Simulation summary

Task: estimate the r²SCAN result for Hf6AuSb2 (P-62m, #189).
Answer: energy above hull 0.0 meV/atom, cohesive energy 5.70 eV/atom, states at Fermi level 0.55 per eV per atom, unenhanced Sommerfeld coefficient 11.61 mJ/(mol K²), density 13.02 g/cm³ and formation energy with spin-orbit coupling -0.535 eV/atom

Q: What does r²SCAN give for Ti3MoGa4 (Pmn21)?
A: The energy above hull is 66 meV/atom, the cohesive energy is 4.29 eV/atom, the states at Fermi level is 0.55 per eV per atom, the unenhanced Sommerfeld coefficient is 10.40 mJ/(mol K²) and the density is 7.01 g/cm³.

Task: estimate the r2SCAN+rVV10 result for melt-quenched amorphous Sb0.5Se0.24As0.17S0.09 (remark: a learned potential made the glass).
Answer: vibrational entropy at 300 K 5.28 k_B per atom and zero-point energy 22.9 meV/atom

Q: What does r²SCAN give for Ta9Te8 (P1)?
A: The energy above hull is 71 meV/atom, the cohesive energy is 5.57 eV/atom, the states at Fermi level is 0.39 per eV per atom, the unenhanced Sommerfeld coefficient is 15.8 mJ/(mol K²), the density is 10.79 g/cm³ and the formation energy with spin-orbit coupling is -0.281 eV/atom.

Task: estimate the PBEsol+DMFT result for nickel monoboride (NiB) (P63/mmc, #194).
Answer: electronic heat capacity coefficient γ 2.432 mJ/(mol K²)

Task: estimate the r²SCAN result for Ti6TaRu5 (Immm, #71).
Answer: energy above hull 73 meV/atom, cohesive energy 6.26 eV/atom, states at Fermi level 0.67 per eV per atom, unenhanced Sommerfeld coefficient 18.8 mJ/(mol K²), density 9.08 g/cm³ and formation energy with spin-orbit coupling -0.635 eV/atom

Task: estimate the r²SCAN result for Al5P3Se3 (Pmm2, #25).
Answer: vibrational entropy (50 K) 25 J/(mol K), vibrational entropy (100 K) 81 J/(mol K), vibrational entropy (200 K) 191 J/(mol K), vibrational entropy (298 K) 278 J/(mol K), vibrational entropy (600 K) 454 J/(mol K) and vibrational entropy (1000 K) 591 J/(mol K)

Task: estimate the r²SCAN result for TiNb5Ir2 (P-4m2).
Answer: energy above hull 0.0 meV/atom, cohesive energy 6.92 eV/atom, states at Fermi level 0.54 per eV per atom, unenhanced Sommerfeld coefficient 10.08 mJ/(mol K²), density 11.08 g/cm³ and formation energy with spin-orbit coupling -0.541 eV/atom

Task: estimate the r2SCAN+rVV10 result for melt-quenched amorphous Zn0.33Ga0.3In0.23Al0.14O1.33 (remark: a learned potential made the glass).
Answer: vibrational entropy at 300 K 2.49 k_B per atom and zero-point energy 67.5 meV/atom

Q: What does r²SCAN give for GdNi2O4 (Fd-3m)?
A: The energy above hull is 197 meV/atom, the cohesive energy is 5.42 eV/atom, the states at Fermi level is 0.56 per eV per atom, the unenhanced Sommerfeld coefficient is 9.24 mJ/(mol K²) and the density is 6.88 g/cm³.

Q: What does PBEsol+DMFT give for a (10-10)-oriented slab of VIrGa (approximately 12 Å thick, indexed in the unit cell of the ordered structure)?
A: The electronic heat capacity coefficient γ is 8.646 mJ/(mol K²).

Task: estimate the r²SCAN result for CsCr5Se8 (C2/m, #12).
Answer: vibrational entropy (50 K) 50 J/(mol K), vibrational entropy (100 K) 161 J/(mol K), vibrational entropy (200 K) 347 J/(mol K), vibrational entropy (298 K) 473 J/(mol K), vibrational entropy (600 K) 710 J/(mol K) and vibrational entropy (1000 K) 886 J/(mol K)

Task: estimate the PET-MAD, anharmonic (SCPH), on a structure that the potential relaxed and DFT didn't result for CuHg2AsI2 (I-42d, #122) (temperature: 600).
Answer: vibrational free energy at 600 K by SCPH in a learned potential -273.6 meV per atom, vibrational entropy at 600 K by SCPH in a learned potential 413.4 J/(mol K) and anharmonicity σ, without zero-point motion, at 600 K by SCPH in a learned potential 0.48

Q: What does r²SCAN give for Fe2CoRh9 (P4/mmm)?
A: The energy above hull is 25 meV/atom, the cohesive energy is 5.31 eV/atom, the states at Fermi level is 0.82 per eV per atom, the unenhanced Sommerfeld coefficient is 23.2 mJ/(mol K²) and the density is 11.32 g/cm³.

Q: What does PBEsol+DMFT give for nickel monotelluride (NiTe) (R3m, #160)?
A: The electronic heat capacity coefficient γ is 3.410 mJ/(mol K²).

Task: estimate the r²SCAN result for PbBAsO5 (P31, #144).
Answer: isochoric heat capacity (50 K) 35.2 J/(mol K), isochoric heat capacity (100 K) 65.6 J/(mol K), isochoric heat capacity (200 K) 106.4 J/(mol K), isochoric heat capacity (298 K) 134.4 J/(mol K), isochoric heat capacity (600 K) 175.2 J/(mol K) and isochoric heat capacity (1000 K) 189.6 J/(mol K)

Task: estimate the harmonic phonons (r2SCAN+U, with PBEsol+U's Born charges) result for Ba3Cu2O5 (Immm, #71).
Answer: ratio of the lowest phonon gap's upper edge to its lower (1 if there is no gap) by r2SCAN+U 1, zero-point energy by r2SCAN+U 43.0 meV per atom, vibrational entropy at 298 K by r2SCAN+U 278 J/(mol K) and harmonic heat capacity at 298 K by r2SCAN+U 221 J/(mol K)

Q: What does r²SCAN give for chalcopyrite BeSnAs2?
A: The lowest optical phonon at the zone centre (negative if imaginary) is 83.73 cm⁻¹, the mean linear thermal expansion coefficient at 300 K is 5.830 10⁻⁶/K, the mean Grüneisen parameter at 300 K is 0.734, the heat capacity at constant pressure at 300 K is 87.52 J/(mol K) and the entropy at 298.15 K is 115.52 J/(mol K).

Task: estimate the r²SCAN result for NbPd4In (C2/m, #12).
Answer: energy above hull 61 meV/atom, cohesive energy 4.65 eV/atom, states at Fermi level 0.49 per eV per atom, unenhanced Sommerfeld coefficient 6.96 mJ/(mol K²) and density 10.94 g/cm³

Task: estimate the r2SCAN+U+rVV10 result for CaMn3Cl8 (R-3m, #166).
Answer: isochoric heat capacity (50 K) 84 J/(mol K), isochoric heat capacity (100 K) 187 J/(mol K), isochoric heat capacity (200 K) 262 J/(mol K), isochoric heat capacity (298 K) 281 J/(mol K), isochoric heat capacity (600 K) 295 J/(mol K) and isochoric heat capacity (1000 K) 298 J/(mol K)

Q: What does r²SCAN give for clinopyroxene magnesium metagermanate (MgGeO3) (C2/c, #15)?
A: The isochoric heat capacity (50 K) is 7.0 J/(mol K), the isochoric heat capacity (100 K) is 29.0 J/(mol K), the isochoric heat capacity (200 K) is 67.0 J/(mol K), the isochoric heat capacity (298 K) is 88.5 J/(mol K), the isochoric heat capacity (600 K) is 113.0 J/(mol K) and the isochoric heat capacity (1000 K) is 120.0 J/(mol K).

Task: estimate the r2SCAN+rVV10 result for melt-quenched amorphous Ti0.62Bi0.38O1.81 (remark: a learned potential made the glass).
Answer: vibrational entropy at 300 K 2.59 k_B per atom and zero-point energy 65.3 meV/atom

Q: What does PET-OMAD-S (machine-learned potential) give for InBiS2 (R3m)?
A: The lowest optical phonon at the zone centre (negative if imaginary) is 45.59 cm⁻¹, the mean linear thermal expansion coefficient at 300 K is 19.26 10⁻⁶/K, the mean Grüneisen parameter at 300 K is 1.364, the heat capacity at constant pressure at 300 K is 98.76 J/(mol K) and the entropy at 298.15 K is 178.44 J/(mol K).

Task: estimate the r²SCAN result for V4AlC2 (Cmcm).
Answer: energy above hull 101 meV/atom, cohesive energy 5.84 eV/atom, states at Fermi level 0.55 per eV per atom, unenhanced Sommerfeld coefficient 9.10 mJ/(mol K²) and density 5.36 g/cm³

Q: What does r²SCAN give for La5Pd2Sn (I4/mcm)?
A: The energy above hull is 16 meV/atom, the cohesive energy is 4.58 eV/atom, the states at Fermi level is 0.91 per eV per atom, the unenhanced Sommerfeld coefficient is 17.28 mJ/(mol K²), the density is 7.11 g/cm³ and the formation energy with spin-orbit coupling is -0.696 eV/atom.

Task: estimate the PBEsol+DMFT result for rock-salt titanium(III) nitride (TiN) (Fm-3m, #225).
Answer: electronic heat capacity coefficient γ 2.264 mJ/(mol K²)
When it is measured, the Sommerfeld coefficient is 2.5 mJ/(mol K²) (low-temperature specific heat).

Task: estimate the r²SCAN result for ordered LaSn2.5Ge0.5 (I4mm, #107).
Answer: energy above hull 39 meV/atom, cohesive energy 4.03 eV/atom, states at Fermi level 0.41 per eV per atom, unenhanced Sommerfeld coefficient 3.88 mJ/(mol K²), density 7.23 g/cm³ and formation energy with spin-orbit coupling -0.526 eV/atom

Task: estimate the r2SCAN, harmonic result for Ag2MgGeO4 (I-4, #82).
Answer: ratio of the lowest phonon gap's upper edge to its lower (1 if there is no gap) by r2SCAN 1.05, zero-point energy by r2SCAN 59.2 meV per atom and vibrational entropy at 298 K by r2SCAN 217.6 J/(mol K)

Task: estimate the r²SCAN result for TaNb6Pd (Pm-3, #200).
Answer: energy above hull 48 meV/atom, cohesive energy 6.39 eV/atom, states at Fermi level 1.50 per eV per atom, unenhanced Sommerfeld coefficient 28.32 mJ/(mol K²), density 9.81 g/cm³ and formation energy with spin-orbit coupling -0.066 eV/atom

Task: estimate the r²SCAN result for ScFeGe (P4/nmm, #129).
Answer: energy above hull 4 meV/atom, cohesive energy 4.78 eV/atom, states at Fermi level 0.53 per eV per atom, unenhanced Sommerfeld coefficient 3.78 mJ/(mol K²) and density 5.78 g/cm³

Q: What does r²SCAN give for Sc4Co3Ga (P4/mmm)?
A: The energy above hull is 2 meV/atom, the cohesive energy is 4.56 eV/atom, the states at Fermi level is 0.34 per eV per atom, the unenhanced Sommerfeld coefficient is 6.48 mJ/(mol K²) and the density is 5.39 g/cm³.

Q: What does PBEsol+DMFT give for Mo2V2STe7 (P3m1)?
A: The electronic heat capacity coefficient γ is 47.75 mJ/(mol K²).